When YPd<sub>4</sub>Al<sub>8</sub> [No. 139] is calculated with r2SCAN, the mean atomic volume is 16 Å^3/atom.